Simulation summary

We ran r2SCAN on MnSi2 (manganese disilicide) [P4/mmm] and found that its ⟨ε2^inter⟩ (800–2500 nm) is 12.

We ran r2SCAN on Ti2VGa3 [Immm] and found that its d ln M/d ln V is 6.51 and its bulk modulus B is 119 GPa.

When K3In3SnS8 [R-3m] is calculated with HSE06, the computed smallest direct gap is 2.50 eV, the computed band gap with SOC is 2.34 eV and the computed smallest direct gap including spin–orbit coupling (SOC) is 2.48 eV.

We ran HSE06 + spin-orbit coupling on negative charge carriers (e⁻) in Hg3Se2S [Cc] and found that its Seebeck coefficient at 600 K and a carrier concentration of 1e+18 cm⁻³ is -67 μV/K and its Seebeck coefficient at 600 K and a carrier concentration of 1e+19 cm⁻³ is -70 μV/K.